Sc<sub>2</sub>NaS<sub>3</sub>(0001) surface in P-3m1 by r²SCAN -> surface energy 0.69 J m⁻²
KTaI6 in C2/m by PBE0 -> calculated lowest direct bandgap 2.643 eV
VScTe<sub>2</sub>O<sub>8</sub> in P2<sub>1</sub>/c, vacant oxygen site (Va<sub>O</sub>), 4e site (0.24, 0.57, 0.86) by r2SCAN+rVV10 with HSE06 band edges -> no. of unpaired electrons for defect charge +2 0.00, no. of unpaired electrons for defect charge +1 1
Mo<sub>2</sub>Ca<sub>3</sub>O<sub>7</sub> in Cc by r2SCAN+U -> ρ 4.62 g/cm³, E<sub>compound</sub> − E<sub>competing</sub> phases 10 meV per atom
amorphous Hf56Zr33La11 oxide by r2SCAN with HSE06's shift (remark: a learned potential made the glass) -> calculated Tauc-plot optical bandgap 5.281 eV, refractive index (633 nm) 2.135
WNiPt2 in Pmmm by r²SCAN -> imaginary dielectric function ε<sub>2</sub> (interband only) at 0.5 eV 37, imaginary dielectric function ε<sub>2</sub> (interband only) at 0.75 eV 42, imaginary dielectric function ε<sub>2</sub> (interband only) at 1 eV 41, imaginary dielectric function ε<sub>2</sub> (interband only) at 1.25 eV 35, imaginary dielectric function ε<sub>2</sub> (interband only) at 1.5 eV 38, imaginary dielectric function ε<sub>2</sub> (interband only) at 2 eV 35
BiOCl/BiOBr heterobilayer by HSE06 with r2SCAN's spin-orbit shift -> calculated band gap of BiOBr 3.08 eV, calculated band gap of BiOCl 3.51 eV
Be<sub>2</sub>AgRbF<sub>6</sub> in C2/c by r²SCAN -> formation energy relative to the convex hull 13 meV per atom, atomisation energy per atom 4.61 eV atom⁻¹, ρ 3.99 g/cm³
CuZn(110) on Y2Si2O7(111) (thortveitite structure) by r2SCAN+rVV10 -> separation between the metal and substrate slabs 2.02 Å
PbInSe2Br in P21/m by r2SCAN+rVV10 -> average electron effective mass 0.40 m0
Au<sub>2</sub>Pd<sub>6</sub>Nb in P4<sub>2</sub>/mnm by r²SCAN -> DOS at E<sub>F</sub> with SOC 0.43 per eV per atom
Rh<sub>4</sub>GeO<sub>8</sub>(100) surface in F-43m by r²SCAN -> surface ionization energy 4.69 eV